| compound | space group | system | theory | remark | result | experiment |
|---|---|---|---|---|---|---|
| LiNpF₆ | Fm3̄m, cubic | - | r2SCAN | - | average volume per atom 17.0 Å³ per atom | - |
| Ti₄AuSiC₂ | P6̄m2, hexagonal | - | r2SCAN | - | volumetric mass density 6.846 g/cc; average nearest-neighbor distance ⟨d_NN⟩ 2.277 angstrom; cell length a 3.055 angstrom; unit-cell edge length c 13.22 angstrom; avg. NN distance at the Ti site (3 neighbors) 2.115 angstrom | - |
| c-Si | - | substitutional Er dopant (Er_{Si}) | r2SCAN with HSE06 band edges | 4f levels left out | charge-state transition level (-/0) referenced to the VBM 0.76 eV; charge-state transition level (-/0) under the CBM 0.39 eV | - |
| SrLaZnRuO6 | Pc | - | r2SCAN | - | compression modulus 156 GPa | - |
| tetragonal AgAlSe₂ (101)/cubic CdSe (110) interface | - | - | r2SCAN+rVV10 with HSE06 band edges | - | E_v(AgAlSe₂) - E_v(CdSe) 0.08 eV; E_c(AgAlSe₂) - E_c(CdSe) 1.00 eV | - |
| CaAuAs | P63/mmc | - | r2SCAN | - | first-neighbor distance r(Au–As) 2.55 angstrom; first-neighbor distance r(Ca–As) 3.23 angstrom | - |
| Nb₈Pt | I4/mmm, tetragonal | - | r2SCAN | - | optical absorption per unit volume of a small spherical particle in water between 400 and 700 nm 12 μm²/μm³; optical absorption per unit volume of a small spherical particle in water between 700 and 1350 nm 2.9 μm²/μm³ | - |
| Ba2SeO5 | I4mm | electrons | r2SCAN + SOC | - | largest ratio of power factor to scattering time at 300 K 3.4 ×10¹⁰ W/(m K² s); largest ratio of power factor to scattering time at 600 K 9.2 ×10¹⁰ W/(m K² s); largest ratio of power factor to scattering time at 900 K 16 ×10¹⁰ W/(m K² s) | - |
| Rb₈Sb₂S | Immm, orthorhombic | - | r2SCAN+rVV10 | - | Sb-site V_zz -5.98 ×10²¹ V/m²; EFG asymmetry (Sb) 0.53; magnitude of e²qQ/h at the Sb site 78.5 MHz; highest pure quadrupole resonance frequency of antimony 22.4 MHz; S-site V_zz 3.41 ×10²¹ V/m²; EFG asymmetry (S) 0.03 | - |
| Ag3In | Pmmn | - | r2SCAN+rVV10 | doubtful: it includes the strain energy of another functional's geometry | ΔH_f -0.06 eV atom⁻¹ | - |
| Lu₂CBr₂ | R3̄m, rhombohedral | - | r2SCAN+rVV10 shifted to the HSE06 gap | - | calculated absorption edge offset above E_g 0.22 eV; threshold energy for direct absorption of 10 per micrometer 1.86 eV; coefficient of direct absorption for 589 nm light 19 per μm; ideal solar cell efficiency for a 0.5 μm thick absorber with direct absorption only 22.8 % | - |
| CsAuI₂ | C2/m, monoclinic | - | r2SCAN+rVV10 | - | energy above hull (E_hull) 97 meV per atom; cohesive energy (E_coh) 2.74 eV atom⁻¹; volumetric mass density 5.80 g/cc; formation enthalpy with spin-orbit coupling -0.836 eV atom⁻¹ | - |
| Al₃P₂As | P4̄m2, tetragonal | - | PBEsol | - | lowest zone-center optical phonon frequency (negative if imaginary) 75.01 cm⁻¹ | - |
| Ba₃ScZr₂O₉ | P3̄m1, trigonal | - | r2SCAN | - | average volume per atom 14.8 Å³ per atom | - |
| cubic NbC (100) on top of cubic PbSe (100) | - | - | r2SCAN+rVV10 | - | shortest interatomic distance across the interface 2.92 angstrom | - |
| CuF₃ | C2/m, monoclinic | - | HSE06+D3(BJ) | - | calculated band gap E_g 3.24 eV | - |
| Ba(NH3)(BH4)2 | Pnma | - | r2SCAN | - | one-dimensional r.m.s. amplitude of vibration of barium atoms at 298 K 0.136 angstrom; one-dimensional r.m.s. amplitude of vibration of boron atoms at 298 K 0.153 angstrom; one-dimensional r.m.s. amplitude of vibration of nitrogen atoms at 298 K 0.186 angstrom; one-dimensional r.m.s. amplitude of vibration of hydrogen atoms at 298 K 0.263 angstrom | - |
| Zn8Ga6Al | R-3 | - | r2SCAN | - | ΔH_f 0.13 eV atom⁻¹ | - |
| BiSbTe3 | P21/m | at 300 K | r2SCAN+rVV10 | - | phonon thermal conductivity 0.76 W/(m·K); k_L (no isotope scattering) 0.76 W/(m·K); polycrystalline lattice thermal conductivity (100 nm grain size) 0.59 W/(m·K); phonon thermal diffusivity D_ph 0.66 mm²/s; isochoric heat capacity per unit volume 1.15 MJ/(m³ K); anharmonic linewidth/frequency (heat-capacity-weighted, %) 5.4 | BiSbTe3 (R-3m): thermal conductivity = 1 W/(m K) (lattice part, p-type) |
| Mg₃Cd₃Se₄Te₂ | P1, triclinic | neutral Te vacancy (V_{Te}) (next to 2 Cd and 2 Mg), relative to the pure elements, supercell of 24 atoms | vdW-DF3-opt1 | doubtful: it includes the strain energy of another functional's geometry | E_form 2.37 eV | - |
| BaSnS₂ | P2₁/c, monoclinic | structure from r2SCAN with the rVV10 vdW correction | r2SCANh | - | calculated band gap E_g 2.51 eV | band gap = 2.4 eV (monoclinic) |
| CsK₃Br₄ | Cmmm, orthorhombic | - | r2SCAN + SOC | - | r2SCAN gap with SOC 4.82 eV | - |
| HgZnSe2 | I-42d | Se on Zn's site | r2SCAN+rVV10 with HSE06 band edges | further charges may be stable | zero-phonon transition energy for electron capture by the q = +1 defect 0.58 eV; Franck–Condon relaxation energy on electron trapping by the +1 charge state 0.43 eV; average phonon energy ⟨ħω⟩ for electron trapping at a defect of charge +1 18 meV; lower-bound Huang-Rhys factor for capture of an electron by the defect with charge +1 24.0; classical nonradiative multiphonon (NMP) barrier for electron capture in charge state +1 0.01 eV | - |
| Ba₅Al₅P | P6̄m2, hexagonal | - | r2SCAN | - | barium 5p occupation number per atom 5.9; Ba 5p-band center vs. E_F (occupied states) -14.40 eV; aluminum 3p occupation number per atom 2.7; phosphorus 3p occupation number per atom 4.8; P 3p-band center vs. E_F (occupied states) -2.03 eV | - |